Calculated properties

[r2SCAN] InO4Os [P21/c, no. 14] (remark: doubtful: the cells may be in different spin or electronic states, so their differences needn't come from the stated change): conventional cell volume = 142.1 Å³, number of atoms in the cell = 12, volume per atom = 11.85 Å³
[PBEsol] Li16TaNbP8O [R3]: conventional cell volume (hexagonal axes) = 1271 Å³, number of atoms in the cell = 81
[SevenNet-0 (machine-learned potential)] KTe2V [R3m, no. 160]: conventional cell volume (hexagonal axes) = 372.7 Å³, number of formula units Z = 3
[PBEsol] BaLiP [P63/mmc]: conventional cell volume (6 atoms) = 148.0 Å³